Simulation summary

crystal	symmetry	method	result
MnF3·3H2O	P21/c	r2SCAN+U+rVV10 shifted to the HSE06 gap	n (λ = 589 nm, E at 40° to a) 1.46; b-axis refractive index at 589 nm 1.47; refractive index at 589 nm at 49° to the c axis 1.51
BiMgInCl6	P-31c	r2SCAN shifted to the HSE06 gap + spin-orbit coupling	ordinary index no at 589 nm (E ⊥ c) 2.14; refractive index along the c axis at 589 nm 2.12
C12H10ClN3O4	P-1	r2SCAN+rVV10 shifted to the HSE06 gap	n (λ = 589 nm, E at 41° to a) 1.67; index of refraction at 20° to the b-axis for a wavelength of 589 nm 1.96; refractive index at 589 nm at 27° to the c axis 2.08
Cs3CuHg2F9	C2/m	r2SCAN shifted to the HSE06 gap	n (λ = 589 nm, E at 45° to a) 1.68; refractive index at 589 nm at 45° to the c axis 1.70; b-axis refractive index at 589 nm 1.70
Li7Ca2CuN4	Imm2	r2SCAN shifted to the HSE06 gap	refractive index n along [100] at λ = 589 nm 2.77; b-axis refractive index at 589 nm 2.47; refractive index along the c axis at 589 nm 2.48
CaGe3S4	Cmcm	r2SCAN shifted to the HSE06 gap	refractive index n along [100] at λ = 589 nm 4.04; b-axis refractive index at 589 nm 3.91; refractive index along the c axis at 589 nm 4.60
ordered Cd0.8Zn0.2S	R3m	r2SCAN shifted to the HSE06 gap	ordinary index no at 589 nm (E ⊥ c) 2.48; refractive index along the c axis at 589 nm 2.49
SrPb2Se3	Immm	r2SCAN shifted to the HSE06 gap + spin-orbit coupling	refractive index n along [100] at λ = 589 nm 4.08; b-axis refractive index at 589 nm 4.20; refractive index along the c axis at 589 nm 3.93
Ac2TeSF2	P-3m1	r2SCAN shifted to the HSE06 gap + spin-orbit coupling	ordinary index no at 589 nm (E ⊥ c) 2.46; refractive index along the c axis at 589 nm 2.51
Cs4Mo5O15(P2O7)	C2221	r2SCAN shifted to the HSE06 gap	refractive index n along [100] at λ = 589 nm 1.89; b-axis refractive index at 589 nm 1.84; refractive index along the c axis at 589 nm 1.82
Na2Ni2NpS4	C2/m	r2SCAN shifted to the HSE06 gap	RI at 589 nm (close to the ab-plane normal) 2.61; index of refraction at 28° to the b-axis for a wavelength of 589 nm 3.78; n (λ = 589 nm, E at 27° to a) 4.89
RbTlCdBr6	P312	r2SCAN+rVV10 shifted to the HSE06 gap	ordinary index no at 589 nm (E ⊥ c) 2.03; refractive index along the c axis at 589 nm 1.98
Au2SeBr3	P-1	r2SCAN+rVV10 shifted to the HSE06 gap	refractive index at 589 nm at 29° to the c axis 2.50; n (λ = 589 nm, E at 52° to a) 2.45; index of refraction at 41° to the b-axis for a wavelength of 589 nm 3.06
Gd3OSF5	Pm	r2SCAN shifted to the HSE06 gap	refractive index at 589 nm at 58° to the c axis 1.89; n (λ = 589 nm, E at 29° to a) 1.90; b-axis refractive index at 589 nm 1.96
C11H15N5OS2	P-1	r2SCAN+rVV10 shifted to the HSE06 gap	n (λ = 589 nm, E at 42° to a) 1.65; refractive index at 589 nm at 26° to the c axis 1.80; index of refraction at 52° to the b-axis for a wavelength of 589 nm 1.84
parapierrotite (TlSb5S8)	-	r2SCAN+rVV10 shifted to the HSE06 gap	refractive index at 589 nm at 18° to the c axis 3.30; b-axis refractive index at 589 nm 3.85; n (λ = 589 nm, E at 59° to a) 3.99
Cs2SiOSe2	C2/m	r2SCAN+rVV10 shifted to the HSE06 gap	b-axis refractive index at 589 nm 1.82; refractive index at 589 nm at 58° to the c axis 1.90; n (λ = 589 nm, E at 17° to a) 2.06